Simulation summary

Crystal, Space group, System, Functional, Computed lowest direct bandgap [eV], experimental value
chalcostibite copper antimony disulfide, -, uniaxial strain ε = -1.5% along [100], DD-r²SCANH, 1.464, "unstrained CuSbS2 (Pnma): smallest direct gap 1.6 eV (300 K, optical absorption)"
Cd5S2SeTe2, I-4m2, -, GGA-PBEsol, 0.403, -
periclase (magnesium oxide), -, uniaxial strain ε = +1.5% along [111], GGA-PBEsol, 4.484, "unstrained MgO (Fm-3m): band gap 7.7 eV (direct, optical)"
RbKCaH4, I4mm, +3.6% shear strain between [001] and [100], revTPSS, 3.895, -
CsAgS, P63/mmc, -, r²SCAN0, 2.443, -
cesium sulfide, Pnma, -, HSE, 3.080, -
YHOSe, P21/m, "(010) surface, 11.8 Å film", HISS, 3.861, -
Cs2Rh2NiS4, Cmme, "-2.4% biaxial strain in the (001) plane, other dimensions held", HSE, 0.668, -